Calculated properties

formula & space group & system & functional & remark & result \\
\hline
Ba₃SmInS₆ & R3̄c & - & r2SCAN+rVV10 shifted to the HSE06 gap & 4f levels left out & optical absorption edge at 1 μm⁻¹ (direct transitions only) 3.57 eV; computed blueshift of the absorption onset from the bandgap 0.17 eV; optical absorption edge at 10 μm⁻¹ (direct transitions only) 3.73 eV; absorption coefficient at 589 nm from direct transitions 0.00 per μm; ideal solar cell efficiency η (thickness L = 0.5 μm, direct absorption) 1.0 % \\
(Co₀.₇₅Ni₀.₂₅)₂MnGa & Fm3̄m & disordered solid solution & r2SCAN meta-GGA & - & ΔE_f -0.30 eV per atom \\